{"compound": "Pt1 Se3 Sn1", "space_group": "Pnma, no. 62", "method": "rev-vdW-DF2", "crystallographic density Dx [g/cc]": 7.84, "formation energy with respect to competing phases [meV per atom]": 44, "density of states at the Fermi level [per eV per atom]": 0.15}
{"compound": "Ce2 I6 La1", "space_group": "P-1, no. 2", "method": "r2SCAN+rVV10", "La spin moment magnitude (with SOC) [Bohr magnetons]": 0.36, "Ce spin moment magnitude (with SOC) [Bohr magnetons]": 1.41, "spin contribution to the total magnetic moment with SOC [μB per formula unit]": 2.98}
{"compound": "Co2 Fe6 N1", "space_group": "I4/mmm, no. 139", "method": "r²SCAN", "formation enthalpy [eV/atom]": -0.08}
{"compound": "Ba1 Pd1 Si1", "space_group": "P213, no. 198", "system": "(110) face, top layer Ba, then Ba1 Pd1 Si1", "method": "r²SCAN", "workfunction [eV]": 2.16}
{"compound": "4H-stannic sulfide", "space_group": "P63mc, no. 186", "method": "r2SCAN+rVV10", "pressure dependence ∂νi/∂P of the highest-frequency vibration [cm-1/GPa]": 4.0, "Grüneisen parameter γi of the highest-wavenumber mode": 0.28, "smallest Gruneisen parameter of phonon modes at 50 cm-1 and above": 0.1, "K0 [GPa]": 25, "expt.": "SnS2 (berndtite, P-3m1): bulk modulus 29 GPa (single crystal, isothermal, linear P-V fit to 5 GPa, static compression)"}
{"compound": "Am1 Mn1 O6 Ra1 Sr1", "space_group": "F-43m, no. 216", "method": "r2SCAN+U", "calculated band-gap energy [eV]": 0.54}
{"compound": "Ga5 Mg6", "space_group": "C2/m, no. 12", "method": "r²SCAN", "L* (CIELAB colour)": 91, "a*": -1, "yellowness (b*)": -1, "C*": 1}
{"compound": "Ba2 La1 O6 Ta1", "space_group": "C2/m, no. 12", "method": "r²SCAN", "modulus of rigidity [GPa]": 44, "modulus of elasticity [GPa]": 118}
{"compound": "In2GeS4", "space_group": "C2/m", "system": "holes", "method": "r2SCAN + spin-orbit coupling", "remark": "The undoped crystal's own electrons and holes change the coefficient by 10 μV/K or more up to 10¹⁹ per cm³ at 900 K, and the second set's often at heavier doping and lower temperature too. Those values hang on the gap, and on giving electrons and holes the same relaxation time. r2SCAN usually makes a gap too narrow. HSE06 gives these bands a gap of 1.15 eV", "Seebeck coefficient at 900 K and a carrier concentration of 1e+18 cm⁻³ [uV/K]": 171, "Seebeck coefficient at 900 K and a carrier concentration of 1e+19 cm⁻³ [uV/K]": 467, "Seebeck coefficient at 900 K and a carrier concentration of 1e+20 cm⁻³ [uV/K]": 293, "Seebeck coefficient at 900 K and a carrier concentration of 1e+21 cm⁻³ [uV/K]": 116}
{"compound": "Ag1 Cl6 Co1 Cs2", "space_group": "P-3m1, no. 164", "system": "fixed Rb2AgCoCl6 cell", "method": "PET-OMat-S (machine-learned potential)", "bulk modulus [GPa]": 14}
{"compound": "beta-dialuminium titanium pentaoxide", "method": "HSE", "ε(0)": 14.5}
{"compound": "In3 Sn5", "space_group": "Pmmm, no. 47", "method": "BEEF-vdW", "DOS near EF (about ±0.4 eV) [states/eV per atom]": 0.526}